Simulation summary

compound	space group	method	remark	result
ScHf₃O₂S₂	P3m1, #156	optB86b-vdW	-	unit-cell volume 112.3 Å³; number of atoms in the cell 8
Pt	Fm-3m	DFT (PBE)	-	unit cell volume 62.51 Å³; number of atoms in the cell 4
SmH2	Fm-3m	DFT (PBEsol)	-	volume of the conventional unit cell (12 atoms) 162.0 Å³; volume per atom 13.50 Å³
orthorhombic antiperovskite Ca₃GeO	Pnma, #62	DFT (PBE)	-	conventional cell volume (20 atoms) 426.2 Å³
HfVSi	P4/nmm, #129	SCAN	-	cell volume 94.33 Å³; number of atoms in the cell 6
TiMoN₂	R3̄m, #166	PET-OMAD-S (machine-learned potential)	-	conventional cell volume (hexagonal axes, 12 atoms) 114.7 Å³
CuSe	Cmcm, #63	MACE-MPA-0 (machine-learned potential)	-	unit cell volume (24 atoms) 486.3 Å³
SrSnS2	Cm	DFT (PBEsol)	-	cell volume (Z = 2) 205.0 Å³; volume per atom 25.62 Å³
CaMg3Cu3	P63/m	DFT (PBEsol)	-	unit cell volume 266.7 Å³; number of atoms in the cell 14; volume per atom 19.05 Å³
InGa2B2As5	R3m	DFT (PBEsol)	-	unit cell volume (hexagonal axes) 596.6 Å³; number of atoms in the cell 30
ScNbO₃	P1, #1	DFT (r2SCAN)	-	unit cell volume 693.6 Å³; number of formula units Z 12
AgIn	P3̄m1, #164	DFT (r2SCAN)	-	unit cell volume 85.03 Å³; number of formula units Z 2; volume per atom 21.26 Å³
GeZrO₄	P2₁/m, #11	DFT (PBE)	-	unit cell volume (Z = 2) 143.9 Å³
Pb₂SnGeP₄	I4̄, #82	mBEEF	doubtful: it relaxed to a cell whose proportions differ from the given one's by over 8%	volume of the unit cell 427.0 Å³; number of atoms in the cell 16
Ni₁₀Au₂In₃Bi	Pmmm, #47	MACE-MPA-0 (machine-learned potential)	-	cell volume V 228.6 Å³; number of formula units Z 1
ScPO₄	Pnma, #62	r²SCAN+U	-	cell volume 309.1 Å³; number of formula units Z 4
AlGa4NAs4	R3m	GFN1-xTB (tight binding)	-	volume of the conventional unit cell (hexagonal axes, Z = 3) 639.5 Å³
AcHO	R3̄m, #166	r²SCAN+D4	-	conventional cell volume (hexagonal axes) 313.4 Å³; number of atoms in the cell 18
ZrFe₄Al	F4̄3m, #216	DFT (r2SCAN)	-	unit cell volume (Z = 4) 326.2 Å³; volume per atom 13.59 Å³
MgAl₅	P6̄2m, #189	OFR2	-	volume of the unit cell (6 atoms) 100.6 Å³; volume per atom 16.77 Å³
Pb₃Mg₂S₅	R3m, #160	rev-vdW-DF2	-	volume of the conventional unit cell (hexagonal axes) 774.6 Å³; number of atoms in the cell 30
K₄WZnP₄	I222, #23	DFT (PBE)	-	volume of the conventional unit cell 569.6 Å³; number of formula units Z 2; volume per atom 28.48 Å³
Ag₂HgSiS₂Te₂	Fmm2, #42	SOGGA	-	unit cell volume 823.3 Å³; number of atoms in the cell 32
tetragonal Ta	P4₂/mnm, #136	SevenNet-l3i5 (machine-learned potential)	-	unit cell volume 561.3 Å³; number of atoms in the cell 30